Computed values

crystal & space group & case & functional & result \\
\hline
chalcopyrite GaCuS$_2$ & - & selenium substitutional on gallium (Se$_{\mathrm{Ga}}$), Se doping level: 25% & r2SCAN & a-axis length 5.348 Å; cell length c 10.79 Å; mean distance between the dopant and its 4 nearest neighbours 2.597 Å; relative change in volume per atom 3.726 % \\
K$_2$Co(HPO$_3$)$_2$·2H$_2$O & C2/m & - & r2SCAN+U & elastic modulus c$_{44}$ 2.9 GPa; elastic modulus c$_{55}$ 12.8 GPa; elastic modulus c$_{66}$ 2.7 GPa; elastic modulus c$_{15}$ -1.2 GPa; elastic modulus c$_{25}$ 2.1 GPa; elastic modulus c$_{35}$ -9.3 GPa \\